CsZrI3 [P63/mmc] / MACE-MPA-0 (machine-learned potential) (remark: without LO-TO splitting) / maximum zone-center phonon frequency (no LO-TO splitting): 144 cm⁻¹
Sr5Te4Se [I4/mmm] / r²SCAN+rVV10 / effective mass of holes in the a–b plane: 0.51 mₑ / c-axis hole effective mass: 1.8 mₑ
Ti2S [Pnnm], evaluated at temperature T = 600 K / r2SCAN / frequency at 50% cumulative lattice thermal conductivity: 105 cm⁻¹ / frequency at 90% cumulative lattice thermal conductivity: 201 cm⁻¹
claudetite I (As2O3) / HSE06+D3 / E_f: -1.19 eV/atom [expt.: formation enthalpy -313 kcal/mol for As4O6, or -1.36 eV/atom (monoclinic, 298 K)]
Ba2B6O9(OH)4 [P21], structure from r2SCAN relaxation / B3LYP / calculated minimum vertical gap between the valence and conduction bands: 7.55 eV
TlSrMnBr6 [P-3] / r²SCAN+U+rVV10 / average net Bader charge per Tl atom: 0.93 e / average net Bader charge per Sr atom: 1.59 e / average net Bader charge per Mn atom: 1.35 e / average net Bader charge per Br atom: -0.65 e
La6Co2N [C2/m] / r²SCAN+rVV10 / elastic modulus c46: 6.3 GPa
BaMn(AsO4)2 [C2/m] / r²SCAN+U / Ba phonon band center: 86 cm⁻¹ / Mn phonon band center: 348 cm⁻¹ / As phonon band center: 325 cm⁻¹ / O phonon band center: 466 cm⁻¹
Cd4TeS3 [R3m] / r²SCAN+rVV10 / one-dimensional rms displacement of Cd atoms at 0 K: 0.048 Å / one-dimensional rms displacement of Te atoms at 0 K: 0.044 Å / one-dimensional rms displacement of S atoms at 0 K: 0.054 Å
Y(OH)3 [R-3] / r²SCAN + SOC / valence-band spin splitting: 0.00 meV / α (VB spin splitting): 0.00 eV Å / spin-orbit-induced spin splitting in the conduction band: 0.00 meV / conduction-band spin-splitting constant α: 0.00 eV Å
chalcopyrite AgGaTe2 / r²SCAN+rVV10 / EFG tensor eigenvalue V_zz for Ag: 2.61 ×10²¹ V/m² / Ag quadrupolar asymmetry parameter η_Q: 0.00 / EFG tensor eigenvalue V_zz for Ga: -0.05 ×10²¹ V/m² / Ga quadrupolar asymmetry parameter η_Q: 0.00 / size of the Ga NMR quadrupolar coupling C_Q: 0.209 MHz / frequency of the uppermost Ga NQR line: 0.104 MHz
La4CoInTe [Cmcm] / r2SCAN / σ_abs/V for a small spherical nanoparticle in water at λ = 400–700 nm: 20 μm²/μm³ / σ_abs/V for a small spherical nanoparticle in water at λ = 700–1350 nm: 6.9 μm²/μm³